At the r2SCAN meta-GGA level, Ti8Mo2CoNi (I4/mmm) shows a calculated band gap Eg of 0.0 eV.
At the SCAN+rVV10 level, Ca2Ag3La (P4/mmm) shows a calculated band gap Eg of 0.0 eV.
According to GGA-PBEsol, RhPdNi2Si2 (P4mm) has a calculated band gap Eg of 0.0 eV.
According to r2SCAN meta-GGA, TaW3 (P4/mmm) has a calculated band gap Eg of 0.0 eV.
According to HSE03, CeLi2In (P4/mmm) has a calculated band gap Eg of 0.0 eV.
According to HSE06 hybrid DFT, ordered In0.75Al0.25As (Pm) has a calculated band gap Eg of 0.9 eV.
At the HSE06 hybrid DFT level, MoRh (P4/mmm) shows a calculated band gap Eg of 0.0 eV. Experimentally, MoRh (phase not stated) has a band gap of 0 eV (a metal, no gap).
At the DD-RSH-CAM level, CdHgZn2Te2Se2 (P1) (on the lattice of MgHgZn2Te2Se2) shows a calculated band gap Eg of 1.6 eV.